Simulation summary

Formula & Space group & Theory & Wavelength (dip in reflectance) [nm] & Reflectance (dip in reflectance) [%] \\
\hline
V₉Cu & Cmmm & r2SCAN & 440 & 50 \\
Ba₂Pd₄InBi₃ & P4̄m2 & r2SCAN+rVV10 & 480 & 27 \\
HfTeSe & P3m1 & r2SCAN+rVV10 & 410 & 20 \\
BaLa₃Mg₄ & Pmmm & r2SCAN & 570 & 54 \\
ZnAl3 & Pm-3m & r2SCAN & 690 & 76 \\
ZrPd₂Au₆ & C2/m & r2SCAN & 620 & 53 \\
Ba₄AgIn & P4/mmm & r2SCAN & 440 & 34 \\
Sr₂ZnGe₃ & P6₃/mmc & r2SCAN & 440 & 44 \\
CsPtSn₂ & Cmcm & r2SCAN & 450 & 33 \\
InTa2S6 & P-3m1 & r2SCAN & 660 & 34 \\
PtGaSn & F4̄3m & r2SCAN & 560 & 48 \\
ScTiCu₄Al₂ & P4/mmm & r2SCAN & 510 & 37 \\
CrMn₂Zn & P4/mmm & r2SCAN & 460 & 39 \\
Mg2SbN & R-3m & r2SCAN & 670 & 40 \\
Y₆SbP₂S₃ & C2/m & r2SCAN & 660 & 12 \\
Ba₂PdSi & Amm2 & r2SCAN & 670 & 39 \\